First-principles data

Within DFT (PBEsol), hexagonal zirconium nickel germanide ZrNiGe (#189) is found to have a volume of the conventional unit cell (Z = 3) of 137.2 Å³ and a volume per atom of 15.25 Å³.
Within WC, rhombohedral calcium zinc tungsten oxide CaZn2WO6 (#146) is found to have a unit cell volume (hexagonal axes, Z = 3) of 354.7 Å³.
Within DFT (PBE), rhombohedral intermetallic Ca3MnAg5 (#148) is found to have a cell volume V (hexagonal axes, Z = 6) of 1241 Å³ and a volume per atom of 22.98 Å³.
Within PBE+U, monoclinic zinc nickel fluoride ZnNiF5 (#14) is found to have a unit cell volume (Z = 4) of 342.4 Å³.
Within DFT (PBEsol), hexagonal iridium silicide Ir2Si (#194) is found to have a unit cell volume of 81.17 Å³ and a number of formula units Z of 2.
rhombohedral rubidium chromium selenide RbCrSe2 (#166) was studied in r2SCAN meta-GGA, where its unit cell volume (hexagonal axes, Z = 3) equals 298.2 Å³.
tetragonal ruthenium gallium phosphide Ru2GaP (#123) was studied in DFT (PBEsol), where its unit-cell volume equals 50.95 Å³, its number of formula units Z equals 1 and its volume per atom equals 12.74 Å³.
triclinic intermetallic Ba8Cu3Au3Zn2 (#1) was studied in HSE06 hybrid DFT, where its cell volume (16 atoms) equals 568.7 Å³.
monoclinic yttrium scandium nitride YSc4N5 (#12) was studied in DFT (PBEsol), where its unit cell volume equals 235.7 Å³ and its number of atoms in the cell equals 20.
Within PET-MAD-S 1.6 (machine-learned potential), orthorhombic intermetallic NbW2Ga6 (#21) is found to have a unit cell volume (Z = 2) of 278.4 Å³.
orthorhombic TiGeSi (#22) was studied in DFT (PBE), where its volume of the unit cell (24 atoms) equals 366.6 Å³.
cubic intermetallic Ti4Mo3Zn (#229) was studied in r2SCAN meta-GGA, where its unit-cell volume equals 248.5 Å³, its number of formula units Z equals 2 and its volume per atom equals 15.53 Å³.
tetragonal YAlO2S (#99) was studied in PET-OMAD-S (machine-learned potential), where its unit cell volume equals 71.91 Å³ and its number of formula units Z equals 1.
Within r2SCAN meta-GGA, tetragonal sodium uranium fluoride Na2UF8 (#139) is found to have a volume of the unit cell (Z = 2) of 316.4 Å³.
Within r2SCAN meta-GGA, tetragonal intermetallic Zr12TiIn3 (#123) is found to have a cell volume V (16 atoms) of 356.0 Å³.
orthorhombic Ta2MoCN2 (#38) was studied in SevenNet-l3i5 (machine-learned potential), where its unit cell volume (Z = 2) equals 138.0 Å³.